melt-quenched amorphous Te-Sb-Ge-P (28 at.% Sb, 23 at.% Ge and 14 at.% P, balance Te) by r2SCAN+rVV10 (remark: a learned potential made the glass) => vibrational entropy at 300 K 5.26 k_B per atom, zero point energy EZP 24.1 meV per atom